BaPdAg2 (space group R-3m, no. 166) by r2SCAN+SOC => conventional cell volume (hexagonal axes) 312.2 Å³, number of formula units Z 3, volume per atom 26.02 Å³
LiInS2 (space group Pna2_1, no. 33) by DFT-r2SCAN => conventional cell volume 366.2 Å³, number of formula units Z 4
Cu3HfSe4 (space group P-43m, no. 215) by DFT-r2SCAN => conventional cell volume 184.2 Å³, number of atoms in the cell 8
Ru5Cu2Al7 (space group P4/mmm) by DFT-PBEsol => conventional cell volume (Z = 1) 183.6 Å³